Formula  Symmetry  System  Method  Remark  Result
Ga₂O₇Pt₂  #227  -  DFT-r2SCAN  -  calculated band gap 3.17 eV
Bi2SiO5  Cmc21  (310) surface, ending in O over O, from the bulk band edges  DFT-HSE06  -  E_vac − E_VBM 7.29 eV
C10H11NO4  P-1  -  r2SCAN+rVV10  -  bulk-to-shear modulus ratio 2.20; speed of sound (longitudinal) 4.15 km s⁻¹; transverse speed of sound 2.21 km s⁻¹; vm 2.47 km s⁻¹; Debye characteristic temperature 356 K; minimum lattice thermal conductivity 1.1 W/m·K
Cu₂HgS₂Se₂Sn  #5  inner-shell 2p electrons of Cu atoms, reference: copper, in space group 225  DFT-r2SCAN  -  core-level binding energy referenced to the Fermi level 932.12 eV; core-level binding energy shift -0.58 eV; initial-state core-level shift -1.22 eV; screening contribution to ΔEB 0.64 eV
TaPt4S7Se3  P3m1  -  r2SCAN+D3(BJ)  -  ΔHf -0.59 eV atom⁻¹
CoFeV₆  #123  -  DFT-r2SCAN  -  T_Curie 443 K; paramagnetic Curie temperature θp -1220 K
AlInP₂ (112) (P4̄m2) [zincblende (110)]/InGaAs₂ (112) (P4̄m2) [zincblende (110)] junction  -  -  r2SCAN+rVV10  not checked against measurements  valence band discontinuity ΔEv (positive if higher in the film) -0.74 eV; conduction band discontinuity ΔEc (positive if higher in the film) 0.83 eV
IrO₁₆Ru₇  #71  -  DFT-r2SCAN  -  F_vib(50 K) 77 meV/atom; F_vib(100 K) 77 meV/atom; F_vib(200 K) 71 meV/atom; F_vib(298 K) 59 meV/atom; F_vib(600 K) -12 meV/atom; F_vib(1000 K) -161 meV/atom
BaBiPd₃  #74  -  r2SCAN+rVV10  -  mean Bader effective charge QB of Ba 1.35 e; mean Bader effective charge QB of Pd -0.45 e; mean Bader effective charge QB of Bi 0.01 e
Pd₃W  #139  under 10 GPa  EAM (force field)  without LO-TO splitting  top zone-centre optical mode 219 cm-1
AuBiPdPt  #216  -  DFT-HSE06  -  calculated band gap 0.00 eV
Y2Cu12Al5  R-3m  -  DFT-r2SCAN  -  atomic volume 14.2 Å³/atom
O₄PtS  #15  -  DFT-r2SCAN  -  ΔE_hull 25 meV/atom; atomisation energy per atom 4.29 eV atom⁻¹; mass per unit volume 5.64 g cm⁻³; formation energy per atom including spin-orbit coupling -0.956 eV atom⁻¹
HfO₄Zr  #7  tungsten-aluminum pair (W_Hf–Al_Hf), modeled as an ordered alloy  DFT-HSE06  some electrons of Al_Hf–W_Hf(-4) may be the host's own; Al_Hf–W_Hf(-4) may not be converged  metastable (3-/4-) defect level above the top of the valence band 5.15 eV; metastable (3-/4-) defect level below the bottom of the conduction band 0.44 eV
ScMgAgIn  F-43m  -  DFT-r2SCAN  -  interband imaginary permittivity ε″ at 3 eV 19; interband imaginary permittivity ε″ at 5 eV 8.5
BiGaTe  Cm  Se on Te's site, site 2a at 0.78 0 0.21, in the growth that favours it most  r2SCAN+rVV10 with HSE06 band edges  -  formation energy (EF = Eg/2) 0.07 eV
Pb2Nb2O3(SeO3)4  C2/c  -  vdW-DF3-opt2  -  ΔHf -1.58 eV atom⁻¹
BiO₅Y₂  #14  -  DFT-r2SCAN  -  Bader volume averaged over Y sites 12.4 Å3; Bader volume averaged over Bi sites 16.2 Å3; Bader volume averaged over O sites 13.7 Å3
rock-salt NaBr  Fm-3m  -  r2SCAN+rVV10  -  average phonon frequency of the Na atoms 149 cm-1; average phonon frequency of the Br atoms 88 cm-1
CaGeO3  I41/a  interstitial H, in the growth that favours it most  r2SCAN with HSE06 band edges  -  formation energy (EF = Eg/2) -0.11 eV
Na₂O₂Zn  #14  temp. 300 K  DFT-r2SCAN  -  lattice thermal conductivity (kL) 2.9 W/m·K; monoisotopic lattice thermal conductivity 2.9 W/m·K; lattice contribution to the thermal conductivity with 100 nm grains 2.4 W/m·K; thermal diffusivity due to phonons 1.1 mm²/s; volumetric specific heat at constant volume 2.75 MJ/(m³ K); heat-capacity-weighted anharmonic linewidth (% of frequency) 4.0
Mo₃Pt₂W₃  #115  +2.4% biaxial strain parallel to (001)  optPBE-vdW  -  average DOS within approximately ±0.2 eV of the Fermi level 0.892 states/eV per atom; E_strain 15.51 meV/atom; half-trace of the in-plane stress tensor (compression negative) 6.374 GPa
CaO₁₁P₄  #64  -  DFT-r2SCAN  -  conduction-band effective mass 0.60 mₑ
CaGaSc  #62  -  DFT-HSE06  -  calculated band gap 0.43 eV
NiAl (110) coating on GeO₂ (100) (rutile type)  -  -  r2SCAN+rVV10  this method failed its lab check  ideal work of separation (W_sep) 1.59 J/m^2; work of adhesion (capped at twice the metal surface energy) 1.59 J/m^2; contact angle θ 102 degrees
Ag₅Pd₄Pt  #2  -  DFT-r2SCAN  -  atomic volume 16.0 Å³/atom
chalcostibite-type CuSbSe₂  -  -  r2SCAN + spin-orbit coupling  The undoped crystal's own electrons and holes change the coefficient by 10 μV/K or more up to 10¹⁸ per cm³ at 600 K and up to 10²⁰ at 900 K, and the second set's often at heavier doping and lower temperature too. Those values, of which some even have their sign reversed, hang on the gap, and on giving electrons and holes the same relaxation time. r2SCAN usually makes a gap too narrow  Seebeck coefficient along a at zero doping and T = 600 K -443 uV/K; Seebeck coefficient along a at zero doping and T = 900 K -345 uV/K; intrinsic b-axis thermopower at 600 K -418 uV/K; intrinsic b-axis thermopower at 900 K -272 uV/K; Sc (undoped, 600 K) -288 uV/K; Sc (undoped, 900 K) -146 uV/K
Cd₆MnNi  #123  -  DFT-PBEsol  -  atomic volume 17.8 Å³/atom
As₂SrZn₂  #164  substitutional carbon on the arsenic site  DFT-HSE06  -  (0/1-) defect level above the top of the valence band 0.01 eV; (0/1-) defect level below the bottom of the conduction band 1.13 eV
As₂BeMgP₂Sn₂  #1  +1% biaxial strain parallel to (001)  DFT (LDA)  -  calculated band gap 0.67 eV
CsK₂O  #2  -  r2SCAN+rVV10  -  C11 18.0 GPa; C12 6.0 GPa; C13 1.7 GPa; C22 14.5 GPa; C23 0.6 GPa; C33 8.8 GPa
Al₃U  #221  (111) face, 9.7 Å thick film  PBEsol+SOC  not the ground state; doubtful  work function 3.69 eV